{"formula": "TiGe₅", "sg": "I4/mcm, no. 140", "xc": "r2SCAN", "unit-cell volume (24 atoms) [Å³]": 446.2}
{"formula": "UBi2", "sg": "P4/nmm", "xc": "r2SCAN", "remark": "not the ground state", "unit-cell volume (Z = 2) [Å³]": 185.9}
{"formula": "Be₂As₂O₇", "sg": "Pmn2₁, no. 31", "xc": "HSE06", "unit-cell volume [Å³]": 290.8, "number of formula units Z": 2}
{"formula": "NiIrSc₂", "sg": "Cmmm, no. 65", "xc": "PET-OMat-S (machine-learned potential)", "unit-cell volume (Z = 2) [Å³]": 131.2}